{"compound": "C10H18O6", "space_group": "P21/c", "method": "r2SCAN+rVV10", "electron effective mass [m_e]": 1.30}